Li$_{2}$FeInP$_{4}$O$_{14}$ (P1, triclinic); r2SCAN+U; unit cell volume: 267.7 Å³; number of formula units Z: 1
calcite calcium carbonate (R$\bar{3}$c, rhombohedral); PBE+D3; unit cell volume (hexagonal axes, Z = 6): 373.7 Å³